First-principles data

Compound & Space group & Theory & Result \\
\hline
BiPtScO6 & P42nm & r2SCAN & r.m.s. amplitude of thermal vibration of Bi along the c-axis at T = 298 K 0.051 angstrom; rms displacement of Bi perpendicular to c at 298 K 0.061 angstrom; r.m.s. amplitude of thermal vibration of Pt along the c-axis at T = 298 K 0.046 angstrom; rms displacement of Pt perpendicular to c at 298 K 0.051 angstrom; r.m.s. amplitude of thermal vibration of Sc along the c-axis at T = 298 K 0.059 angstrom; rms displacement of Sc perpendicular to c at 298 K 0.071 angstrom \\
Cs3NpO4(OH)2·3H2O & C2/c & r2SCAN & RMS atomic displacement (O, a axis, 298 K) 0.161 angstrom; square root of the b-axis mean-square displacement of O at 298 K 0.163 angstrom; r.m.s. amplitude of thermal vibration of O along the c-axis at T = 298 K 0.156 angstrom; RMS atomic displacement (H, a axis, 298 K) 0.186 angstrom; square root of the b-axis mean-square displacement of H at 298 K 0.203 angstrom; r.m.s. amplitude of thermal vibration of H along the c-axis at T = 298 K 0.183 angstrom \\
strontium fluorapatite (Sr₅(PO₄)₃F) & - & r2SCAN & r.m.s. amplitude of thermal vibration of Sr along the c-axis at T = 298 K 0.080 angstrom; rms displacement of Sr perpendicular to c at 298 K 0.091 angstrom; r.m.s. amplitude of thermal vibration of P along the c-axis at T = 298 K 0.072 angstrom; rms displacement of P perpendicular to c at 298 K 0.073 angstrom; r.m.s. amplitude of thermal vibration of O along the c-axis at T = 298 K 0.103 angstrom; rms displacement of O perpendicular to c at 298 K 0.108 angstrom \\
hexagonal SrCu & P6₃/mmc & r²SCAN+rVV10 & r.m.s. amplitude of thermal vibration of Sr along the c-axis at T = 298 K 0.126 angstrom; rms displacement of Sr perpendicular to c at 298 K 0.127 angstrom; r.m.s. amplitude of thermal vibration of Cu along the c-axis at T = 298 K 0.141 angstrom; rms displacement of Cu perpendicular to c at 298 K 0.115 angstrom \\
monoclinic TiSnO₄ & Cm & r2SCAN & RMS atomic displacement (O, a axis, 298 K) 0.072 angstrom; square root of the b-axis mean-square displacement of O at 298 K 0.076 angstrom; r.m.s. amplitude of thermal vibration of O along the c-axis at T = 298 K 0.076 angstrom \\
CuCoAlSe4 & P4122 & r2SCAN & r.m.s. amplitude of thermal vibration of Se along the c-axis at T = 298 K 0.085 angstrom; rms displacement of Se perpendicular to c at 298 K 0.084 angstrom \\
β-K2Te2 & P63/mmc & r²SCAN+rVV10 & r.m.s. amplitude of thermal vibration of K along the c-axis at T = 298 K 0.195 angstrom; rms displacement of K perpendicular to c at 298 K 0.169 angstrom; r.m.s. amplitude of thermal vibration of Te along the c-axis at T = 298 K 0.157 angstrom; rms displacement of Te perpendicular to c at 298 K 0.175 angstrom \\
monoclinic Mg₄NiO₅ & C2/m & r²SCAN+U & RMS atomic displacement (O, a axis, 298 K) 0.063 angstrom; square root of the b-axis mean-square displacement of O at 298 K 0.063 angstrom; r.m.s. amplitude of thermal vibration of O along the c-axis at T = 298 K 0.063 angstrom \\